Y2Ge5 in Pmmn, neutral Y vacancy, site 2b at 0.25 0.75 0.69, Y-rich
functional: r2SCAN
E_form: 4.3 eV

Ti2VPd9 in P4/mmm, neutral Pd vacancy (site 1 of 4), 48-atom cell, from the pure elements
functional: r2SCAN
E_form: 2.1 eV

Ti₆CoS₂ in P31m, no. 157, neutral Co-on-Ti antisite (11-fold site), 27-atom cell, from the pure elements
functional: PBEsol
E_form: 1.5 eV

Ta3NbP4 in Pmm2, neutral P vacancy (site 1 of 4), 32-atom cell, from the pure elements
functional: r2SCAN
E_form: 4.5 eV

ScAl₂N₃ in P3m1, no. 156, neutral N vacancy (site 4 of 6), 48-atom cell, from the pure elements
functional: HSE06
remark: doubtful: it includes the strain energy of another functional's geometry
E_form: 5.1 eV

Mg4YPt5 in P4/mmm, neutral Pt vacancy (site 1 of 3), 40-atom cell, from the pure elements
functional: LDA
remark: doubtful: it includes the strain energy of another functional's geometry
E_form: 2.0 eV

K3AlO3 in C2/m, neutral O vacancy (3-fold site), 28-atom cell, from the pure elements
functional: r2SCAN
E_form: 6.4 eV

Ti₃CAsN in P3̄m1, no. 164, neutral C vacancy, 48-atom cell, from the pure elements
functional: PBEsol
E_form: 2.2 eV